Calculated properties

With LDA, we obtain for the (010) face of SrCa4O5 (space group No. 12) (5.1 Å thick film) a surface electron affinity (EA) of 1.43 eV. With HSE, we obtain for the (110) face of Ag3Sn2Ge3P6 (space group No. 217) (terminated by Ag2Sn2P2 over 2 Ag, from the bulk band edges) a surface electron affinity (EA) of 4.27 eV. With HSE, we obtain for the (10-11) surface of SrRuTaO6 (space group P312) (ending in O over O and Ru, from the bulk band edges) a surface electron affinity (EA) of 4.90 eV. Calculations on the (100) face of RuPS (space group No. 14) (terminated by S over Ru, from the bulk band edges) with HSE yield a surface electron affinity (EA) of 4.76 eV. Calculations on the (110) face of Ga2Ge2O7 (space group No. 12) (terminated by 2 O over Ga, from the bulk band edges) with r²SCAN yield a surface electron affinity (EA) of 5.31 eV. Calculations on the (001) surface of Sr2AgIrO6 (space group P-1) (ending in Sr2O2 over O and AgIrO2, from the bulk band edges) with HSE yield a surface electron affinity (EA) of 2.84 eV. With r²SCAN, we obtain for the (101) face of PdTl2Br2Cl4 (space group No. 139) (11.3 Å thick film) a surface electron affinity (EA) of 5.98 eV. With HSEsol, we obtain for the (100) face of MgCdZn2O4 (space group No. 119) (6.6 Å thick film) a surface electron affinity (EA) of 3.36 eV. With r²SCAN, we obtain for the (11-20) face of Ca4PdO6 (space group No. 167) (terminated by Ca2O2 over Ca, from the bulk band edges) a surface electron affinity (EA) of 2.15 eV. With r²SCAN, we obtain for the (010) face of CaAgVO4 (space group No. 62) (terminated by O over CaAgVO2, from the bulk band edges) a surface electron affinity (EA) of 3.83 eV. With r2SCAN+rVV10, we obtain for the (10-1) face of Ti3Sn5S12 (space group No. 6) (terminated by Sn over S, 2 S and Sn, from the bulk band edges) a surface electron affinity (EA) of 4.16 eV. With TASK, we obtain for a sheet of Bi2S2Se (space group No. 166) (1-layer) a surface electron affinity (EA) of 4.64 eV.